First-principles data

AuGaS2 in R-3m; r2SCAN; magnitude of C_Q(S): 7.69 MHz; highest-frequency S NQR line: 3.85 MHz
film of Ba₃SnO (100) (Pm-3m) on TiAl₃ (001) (I4/mmm), fit 2; r2SCAN+rVV10; work of separation per unit area: 1.76 J/m2; smallest cross-interface atomic separation: 1.93 angstrom; work function of Ba₃SnO minus that of TiAl₃: -1.70 eV
a-Zr–Ta–Si–Y–O (15.6 at.% Zr, 8.1 at.% Ta, 5.2 at.% Si, 3.6 at.% Y and 67.4 at.% O); r2SCAN+rVV10 (remark: a learned potential made the glass); mass density (ρ): 5.70 g/cm3
lacunar spinel GaNb₄S₈; r2SCAN+rVV10; spin moment at the Nb site: 0.00 Bohr magnetons